Calculated properties

## bismuth magnesium titanate (R3), T = 300 K
r²SCAN results
median free path of the heat carriers: 35 nm
median group velocity of heat-carrying phonons: 2.5 km s⁻¹
median relaxation time τ of the heat carriers: 11 ps

## Fe₄CoZnO₈ (F4̄3m), T = 300 K
r2SCAN+U results
median free path of the heat carriers: 190 nm
median group velocity of heat-carrying phonons: 3.6 km s⁻¹
median relaxation time τ of the heat carriers: 45 ps

## TbCsS₂ (R3̄m), T = 300 K
r2SCAN+rVV10 results
median free path of the heat carriers: 27 nm
median group velocity of heat-carrying phonons: 1.9 km s⁻¹
median relaxation time τ of the heat carriers: 13 ps

## Ba3HfZr2O9 (P-3m1), at 600 K
r²SCAN results
median free path of the heat carriers: 1.9 nm
median group velocity of heat-carrying phonons: 3.1 km s⁻¹
median relaxation time τ of the heat carriers: 0.80 ps

## CdMgO₂ (R3̄m), T = 600 K
r²SCAN results
median free path of the heat carriers: 7.0 nm
median group velocity of heat-carrying phonons: 3.1 km s⁻¹
median relaxation time τ of the heat carriers: 2.4 ps

## RhRuF6 (R-3), at 600 K
r²SCAN results
median free path of the heat carriers: 21 nm
median group velocity of heat-carrying phonons: 3.5 km s⁻¹
median relaxation time τ of the heat carriers: 5.6 ps

## Ga₂ZnTe₂Se₂ (P1), T = 600 K
r2SCAN+rVV10 results
median free path of the heat carriers: 48 nm
median group velocity of heat-carrying phonons: 2.0 km s⁻¹
median relaxation time τ of the heat carriers: 22 ps

## PrEr3S6 (P21/m), at 300 K
r²SCAN results
median free path of the heat carriers: 40 nm
median group velocity of heat-carrying phonons: 2.2 km s⁻¹
median relaxation time τ of the heat carriers: 18 ps

## CuZn2AlSe4 (I-42m), at 300 K
r²SCAN results
median free path of the heat carriers: 160 nm
median group velocity of heat-carrying phonons: 2.3 km s⁻¹
median relaxation time τ of the heat carriers: 59 ps

## GaScMgO₄ (Imma), T = 600 K
r²SCAN results
median free path of the heat carriers: 68 nm
median group velocity of heat-carrying phonons: 4.5 km s⁻¹
median relaxation time τ of the heat carriers: 12 ps

## Ba2CuGaS4 (P21/m), at 300 K
r²SCAN results
median free path of the heat carriers: 10 nm
median group velocity of heat-carrying phonons: 2.1 km s⁻¹
median relaxation time τ of the heat carriers: 3.4 ps

## tungsten (Im3̄m), T = 600 K
r²SCAN results
median free path of the heat carriers: 87 nm
median group velocity of heat-carrying phonons: 2.3 km s⁻¹
median relaxation time τ of the heat carriers: 27 ps